DFT results

Within r2SCAN+rVV10, P63/mmc PtSn(10-11) on Fm-3m TiC(100) is found to have a work of separation W_sep of 2.46 J m-2, a shortest interatomic distance across the interface of 2.13 Å and a Φ(film) − Φ(substrate) of -0.155 eV.
monoclinic PuBa₂KO₆ [P2₁/c, #14] was studied in r²SCAN, where its magnitude of the spin contribution to the plutonium magnetic moment in the presence of SOC equals 1.07 μ_B and its net spin magnetisation including spin-orbit coupling equals 0.97 μB per formula unit.
CaNiCN [P4/nmm] was studied in r²SCAN, where its plasma frequency ωp equals 3.14 eV, its rms band velocity at the Fermi level equals 3.61 ×10⁵ m/s, its ρ·λ equals 19.1 ×10⁻¹⁶ Ω m², its ωp,min equals 2.60 eV, its maximum Drude plasma frequency equals 3.38 eV and its product of resistivity and electron mean free path along the most favourable axis equals 17.3 ×10⁻¹⁶ Ω m².
monoclinic NiCo₃Ru₂ [Pm, #6] was studied in PET-OMat-S (machine-learned potential) (remark: without LO-TO splitting), where its maximum zone-center phonon frequency (no LO-TO splitting) equals 280 cm⁻¹.
δ-zinc dicyanoaurate was studied in r2SCAN shifted to the HSE06 gap, where its nb(589 nm) equals 1.90, its refractive index n along [100] at λ = 589 nm equals 1.94 and its n(589 nm, E ⊥ ab) equals 2.04.
orthorhombic TiAgNaRb₂Se₄ [C222, #21] (at 4 GPa) was studied in r2SCAN+D3(BJ)-ATM, where its lowest optical phonon frequency at Γ (imaginary shown as negative) equals 18.91 cm⁻¹, its average ε∞ equals 4.865 and its long-wavelength index of refraction (isotropic average) equals 2.206.
The (100) surface of cubic perovskite rubidium cadmium fluoride (outermost layer CdF₂, subsurface RbF, from the bulk band edges) was studied in r²SCAN, where its CBM depth below vacuum equals 2.61 eV.
monoclinic Al₁₂PdCa₁₆ [Cm, #8] was studied in r²SCAN, where its net magnetic moment μ equals 0.02 μB/atom.
monoclinic Zn₂Pt₈Ge [C2/m, #12] was studied in r²SCAN, where its DOS at EF with SOC equals 0.60 per eV per atom.
tetragonal Al₄Ir₅Zr [P4/mmm, #123] was studied in r²SCAN, where its plasma frequency ωp equals 5.12 eV, its rms band velocity at the Fermi level equals 8.21 ×10⁵ m/s, its ρ·λ equals 17.3 ×10⁻¹⁶ Ω m², its ωp,min equals 4.73 eV, its maximum Drude plasma frequency equals 5.30 eV and its product of resistivity and electron mean free path along the most favourable axis equals 16.1 ×10⁻¹⁶ Ω m².
Within r2SCAN+D3(BJ)-ATM, monoclinic Sn₄Cu₉AgPd₂ [Pm, #6] is found to have an electronic DOS in a window of about ±0.4 eV centered on the Fermi energy of 0.281 states/eV per atom.
monoclinic Ba₂CuP₂O₈ [C2/m, #12] (at 600 K) was studied in r²SCAN, where its percentage ratio of third-order to harmonic forces under classical thermal sampling equals 21, its four-phonon percentage of the total scattering rate of heat-carrying phonons equals 25 and its percentage of κ_lat carried by phonon coherences equals 19.
tetragonal FeV₄S₄ [I4/m, #87] was studied in r²SCAN, where its calculated band-gap energy equals 0.00 eV.
tetragonal Sn₄AuPt₃Ca₂ [P-4m2, #115] was studied in r²SCAN, where its plasma frequency ωp equals 4.75 eV, its rms band velocity at the Fermi level equals 7.08 ×10⁵ m/s, its ρ·λ equals 16.0 ×10⁻¹⁶ Ω m², its ωp,min equals 2.83 eV, its maximum Drude plasma frequency equals 5.46 eV and its product of resistivity and electron mean free path along the most favourable axis equals 12.1 ×10⁻¹⁶ Ω m².
rhombohedral AlV₈Ta₃ [R3m, #160] was studied in r²SCAN, where its maximum ρλ over the transport axes equals 18.0 ×10⁻¹⁶ Ω m².
monoclinic TbAg(C₂O₄)(SO₄)·H₂O [C2/m, #12] was studied in r2SCAN and r2SCAN+rVV10 (remark: has imaginary modes), where its high-frequency relative permittivity equals 2.86, its optical index n equals 1.69, its birefringence magnitude equals 0.076, its optical reflectivity at photon energies below Eg equals 0.066, its electronic polarizability equals 17.2 Å³ per formula unit and its largest ωLO among the polar modes equals 3749 cm⁻¹.
monoclinic Sc₂TmCs₃Te₆ [C2/m, #12] was studied in r2SCAN+rVV10, where its effective mass of holes in the a direction equals 0.34 m_e, its hole effective mass along the b axis equals 0.34 m_e and its mh* (⊥ ab plane) equals 3.0 m_e.
Experimentally, Ag2SeO3 (P21/c) has a formation enthalpy of -87.3 kcal/mol, or -0.631 eV/atom (298 K). Within r2SCAN+rVV10, Ag2SeO3 [P21/c] (no spin) is found to have a heat of formation of -0.59 eV/atom.
a TaP(001) contact to TbN(100) was studied in r2SCAN+rVV10 with HSE06 band edges (remark: this method failed a lab check: a barrier's change between two metals on one substrate; 4f levels left out), where its electron Schottky barrier equals 0.0409 eV and its hole Schottky barrier equals 0.688 eV.
SrNiO3 [P63mc] was studied in r²SCAN (remark: signs depend on the cell's orientation), where its SHG tensor component d31 equals -1.62 pm/V and its SHG tensor component d33 equals -1.25 pm/V.
monoclinic BiRbSiTe₄ [P2₁/m, #11] was studied in r2SCAN+rVV10, where its calculated min. direct gap (incl. SOC) equals 0.54 eV.
Within GGA-PBEsol, orthorhombic Ni₅CoFe₄Mn₂ [Pmm2, #25] (-1% uniaxial strain along [010]) is found to have a maximum first-shell Co–neighbour separation r_max of 2.491 Å and an average transverse strain of 0.348 %.
A (110)-oriented film of NbTi₂Sb (about 10 Å thick (on the ordered crystal's own axes), with As for the outermost Sb) was studied in r²SCAN, where its electronic DOS in a window of about ±0.2 eV centered on the Fermi energy equals 0.923 states/eV per atom.
HfZrZn2In [Amm2] was studied in r²SCAN, where its electronic DOS at the Fermi energy equals 0.41 per eV per atom.
P-type carriers in cubic Cs₂PoBr₆ [Fm-3m, #225] was studied in r2SCAN with spin–orbit coupling, where its S (300 K, doping 1e+18 cm⁻³) equals 711 uV/K, its S (300 K, doping 1e+19 cm⁻³) equals 512 uV/K, its S (300 K, doping 1e+20 cm⁻³) equals 313 uV/K and its S (300 K, doping 1e+21 cm⁻³) equals 109 uV/K.
Within GGA-PBEsol, tetragonal PbBa₂Ge₂O₇ [I4/mmm, #139] (at 10 GPa) is found to have a V/N of 12.4 Å3/atom.
Ti2NiZn2 [P4/nmm] was studied in r²SCAN, where its heat of formation equals -0.27 eV/atom.
the Sb/GaSb(110) contact was studied in r²SCAN, where its interfacial energy per unit area (γ_int) equals 0.49 J m-2.
tetragonal BiMn₂Y₅ [I4/mcm, #140] was studied in r²SCAN, where its Y 4d electron count per atom (filled states) equals 2.2, its DOS-weighted average of E − EF over occupied Y 4d states equals -1.27 eV, its Mn 3d electron count per atom (filled states) equals 5.5, its DOS-weighted average of E − EF over occupied Mn 3d states equals -2.88 eV, its Bi 6s electron count per atom (filled states) equals 1.6 and its DOS-weighted average of E − EF over occupied Bi 6s states equals -11.19 eV.
Within r²SCAN, tetragonal NaSr₂O₅P [I4/mcm, #140] is found to have a calculated band-gap energy of 3.80 eV.
monoclinic Zr₂ScTe₄ [C2/m, #12] was studied in r2SCAN+rVV10, where its heat of formation equals -1.20 eV/atom.
CuCl(100)/ZnSiAs₂(100), lattice match 3 was studied in r2SCAN+rVV10 with HSE06 band edges (remark: this method missed its lab check), where its hole barrier from the film into the substrate equals -0.69 eV and its electron barrier from the substrate into the film equals -0.02 eV.